First-principles data

Calculations on p-type carriers in Ag₃TaTe₄ (No. 215) with r²SCAN + SOC yield a Seebeck coefficient at 900 K (doping 1e+18 per cm³) of 649 μV/K, a Seebeck coefficient at 900 K (doping 1e+19 per cm³) of 454 μV/K, a Seebeck coefficient at 900 K (doping 1e+20 per cm³) of 264 μV/K and a Seebeck coefficient at 900 K (doping 1e+21 per cm³) of 105 μV/K.